First-principles data

* Ga3RhNi4Y2 [P-4m2]: DFT (r2SCAN) elastic constant C11 155 GPa, elastic constant C12 107 GPa, elastic constant C13 123 GPa, elastic constant C33 174 GPa, elastic constant C44 55.5 GPa, elastic constant C66 57.6 GPa
* Ti6CrO12 [P-1]: r2SCAN+U elastic constant C11 288 GPa, elastic constant C12 179 GPa, elastic constant C13 142 GPa, elastic constant C22 299 GPa, elastic constant C23 160 GPa, elastic constant C33 327 GPa
* BaP2S6 [C2/c]: r2SCAN+rVV10 (remark: elastically unstable) elastic constant C44 1.8 GPa, elastic constant C55 9.7 GPa, elastic constant C66 14.2 GPa, elastic constant C15 -1.1 GPa, elastic constant C25 -3.1 GPa, elastic constant C35 -7.7 GPa
* InScMnS3 [Cmcm]: DFT (r2SCAN) elastic constant C11 74.9 GPa, elastic constant C12 7.6 GPa, elastic constant C13 18.4 GPa, elastic constant C22 26.0 GPa, elastic constant C23 13.4 GPa, elastic constant C33 113 GPa
* strontium metaniobate [Pbam]: DFT (r2SCAN) elastic constant C44 54.0 GPa, elastic constant C55 73.6 GPa, elastic constant C66 66.6 GPa
* Ga2RhY [Cmcm]: DFT (r2SCAN) elastic constant C11 196 GPa, elastic constant C12 87.7 GPa, elastic constant C13 109 GPa, elastic constant C22 141 GPa, elastic constant C23 67.9 GPa, elastic constant C33 133 GPa
* Zn2CoFe [P4mm]: DFT (r2SCAN) elastic constant C11 187 GPa, elastic constant C12 124 GPa, elastic constant C13 104 GPa, elastic constant C33 168 GPa, elastic constant C44 96.7 GPa, elastic constant C66 118 GPa
* ytterbium(II) bromide [Pnnm]: r2SCAN+rVV10 elastic constant C11 37.1 GPa, elastic constant C12 26.4 GPa, elastic constant C13 15.6 GPa, elastic constant C22 42.9 GPa, elastic constant C23 19.2 GPa, elastic constant C33 43.3 GPa
* CrAsSe4 [C2/m]: r2SCAN+rVV10 elastic constant C46 -10.9 GPa
* Ga3Pd2Sc2 [C2/m]: DFT (r2SCAN) elastic constant C11 155 GPa, elastic constant C12 85.9 GPa, elastic constant C13 90.9 GPa, elastic constant C22 200 GPa, elastic constant C23 92.7 GPa, elastic constant C33 170 GPa
* GaCoLaN [P4/nmm]: DFT (r2SCAN) elastic constant C11 190 GPa, elastic constant C12 53.8 GPa, elastic constant C13 100 GPa, elastic constant C33 223 GPa, elastic constant C44 56.4 GPa, elastic constant C66 46.2 GPa
* Fe3Ti2Ge [P6_3/mmc]: DFT (r2SCAN) elastic constant C11 320 GPa, elastic constant C12 82.6 GPa, elastic constant C13 59.2 GPa, elastic constant C33 293 GPa, elastic constant C44 69.7 GPa
* Pt2PdZnO6 [Cmmm]: DFT (r2SCAN) elastic constant C44 11.7 GPa, elastic constant C55 68.0 GPa, elastic constant C66 108 GPa
* Sn4Pd5Mg4 [R3m]: DFT (r2SCAN) elastic constant C11 146 GPa, elastic constant C12 76.1 GPa, elastic constant C13 65.7 GPa, elastic constant C33 146 GPa, elastic constant C44 32.1 GPa, elastic constant C14 5.0 GPa
* Au2Ti8C3N3 [P-3m1]: DFT (r2SCAN) elastic constant C11 412 GPa, elastic constant C12 121 GPa, elastic constant C13 122 GPa, elastic constant C33 396 GPa, elastic constant C44 88.8 GPa, elastic constant C14 -1.6 GPa
* Hf3CS3 [P2_1/m]: DFT (r2SCAN) elastic constant C11 182 GPa, elastic constant C12 62.5 GPa, elastic constant C13 31.5 GPa, elastic constant C22 251 GPa, elastic constant C23 30.3 GPa, elastic constant C33 212 GPa
* strontium stannate [P2_1/c]: DFT (r2SCAN) elastic constant C44 71.0 GPa, elastic constant C55 62.2 GPa, elastic constant C66 51.3 GPa, elastic constant C15 -19.5 GPa, elastic constant C25 14.2 GPa, elastic constant C35 4.4 GPa
* Sn2In2Ba2P [C2/m]: DFT (r2SCAN) elastic constant C46 3.4 GPa
* CrNiPt2 [P4/mmm]: DFT (r2SCAN) elastic constant C11 333 GPa, elastic constant C12 170 GPa, elastic constant C13 165 GPa, elastic constant C33 311 GPa, elastic constant C44 138 GPa, elastic constant C66 154 GPa
* Ca2Cu2Sn [Immm]: DFT (r2SCAN) elastic constant C44 22.9 GPa, elastic constant C55 25.5 GPa, elastic constant C66 54.2 GPa
* IrRh3Ge4 [Pm]: DFT (r2SCAN) elastic constant C44 81.4 GPa, elastic constant C55 83.3 GPa, elastic constant C66 98.8 GPa, elastic constant C15 0.3 GPa, elastic constant C25 -1.5 GPa, elastic constant C35 1.4 GPa
* C5H10F2N2 [C2/c]: r2SCAN+rVV10 elastic constant C11 15.8 GPa, elastic constant C12 7.5 GPa, elastic constant C13 11.3 GPa, elastic constant C22 30.1 GPa, elastic constant C23 4.9 GPa, elastic constant C33 15.4 GPa
* C24H22O4 [P-1]: r2SCAN+rVV10 elastic constant C24 15.9 GPa, elastic constant C25 6.1 GPa, elastic constant C26 4.6 GPa, elastic constant C34 5.3 GPa, elastic constant C35 1.8 GPa, elastic constant C36 2.9 GPa
* Al5CuTi6 [Cmmm]: DFT (r2SCAN) elastic constant C44 111 GPa, elastic constant C55 111 GPa, elastic constant C66 101 GPa